anatase HfO2 was studied in DFT-r2SCAN, where its cell volume V (12 atoms) equals 165.8 Å³.

ScCu2Ga intermetallic [P4/mmm] was studied in DFT-r2SCAN, where its conventional cell volume (Z = 1) equals 60.25 Å³ and its volume per atom equals 15.06 Å³.

Within HSEsol, Co2B (cobalt boride) [I4/mcm] is found to have a unit cell volume of 101.4 Å³ and a number of atoms in the cell of 12.

B2BaO7P2 [R-3m] was studied in DFT-r2SCAN, where its unit cell volume (hexagonal axes, 36 atoms) equals 435.6 Å³.

hollandite-type AgMn4O8 was studied in r2SCAN+U, where its unit-cell volume equals 276.4 Å³, its number of formula units Z equals 2 and its volume per atom equals 10.63 Å³.

Within r2SCAN+rVV10, MgSb [Pbca] is found to have a unit cell volume of 429.4 Å³ and a number of formula units Z of 8.

Within DFT-PBEsol, Sn2AlTaO6 (tin aluminum tantalum oxide) [P4/mmm] is found to have a unit cell volume of 120.0 Å³ and a number of atoms in the cell of 10.

ilmenite-type LiNbO3 was studied in AM05, where its unit cell volume (hexagonal axes) equals 337.4 Å³ and its number of formula units Z equals 6.

Zr2TaSn intermetallic [Cmcm] was studied in HISS, where its cell volume V (16 atoms) equals 332.9 Å³ and its volume per atom equals 20.80 Å³.

Within DFT-HSE06, YGaF6 (yttrium gallium fluoride) [Fm-3m] is found to have a volume of the conventional unit cell of 536.6 Å³ and a number of formula units Z of 4.

Within DFT-PBE, As3Ga2Sb [Imm2] is found to have a unit-cell volume (12 atoms) of 312.0 Å³.

Within DFT-r2SCAN, Na4CuO4 (sodium copper oxide) [P-1] is found to have a unit-cell volume (18 atoms) of 241.9 Å³ and a volume per atom of 13.44 Å³.

Within DFT-r2SCAN, BeGa2O4 [Pm] is found to have a volume of the conventional unit cell (14 atoms) of 156.9 Å³ and a volume per atom of 11.21 Å³.

Within DFT-PBEsol, Be7HgS5Se3 [P3m1] is found to have a unit cell volume (16 atoms) of 263.5 Å³.

Within DFT-r2SCAN, Y2MnS4 (yttrium manganese sulfide) [Fd-3m] is found to have a cell volume (Z = 8) of 1364 Å³.

PdSe5 [P2/m] was studied in DFT-r2SCAN, where its unit cell volume (Z = 1) equals 134.8 Å³.

Within SCAN+rVV10, AgRhAl4Cu4 [P4/m] is found to have a unit cell volume (10 atoms) of 128.6 Å³ and a volume per atom of 12.86 Å³.

Within PET-OMAD-S (machine-learned potential), In3Ga4P2As5 [R3m] is found to have a unit-cell volume (hexagonal axes, Z = 3) of 1019 Å³.

Within DFT-PBEsol, GaAlN2 (gallium aluminum nitride) [P3m1] is found to have a unit cell volume of 43.68 Å³, a number of formula units Z of 1 and a volume per atom of 10.92 Å³.

Within PET-MAD-S 1.6 (machine-learned potential), Nb3Mo intermetallic [Fm-3m] is found to have a conventional cell volume (16 atoms) of 279.5 Å³ and a volume per atom of 17.47 Å³.

DyIr2Si2 [I4/mmm] was studied in DFT-PBEsol, where its volume of the unit cell (Z = 2) equals 161.6 Å³ and its volume per atom equals 16.16 Å³.

CaZn2SnSi [I-4m2] was studied in r2SCAN+SOC, where its unit-cell volume equals 206.4 Å³ and its number of atoms in the cell equals 10.

Within PET-OMat-S (machine-learned potential), CuFe2CoNi [P4mm] is found to have a unit cell volume (10 atoms) of 113.6 Å³ and a volume per atom of 11.36 Å³.

Within DFT (LDA), AsBa2O6Ta [Fm-3m] is found to have a volume of the unit cell (Z = 4) of 549.5 Å³.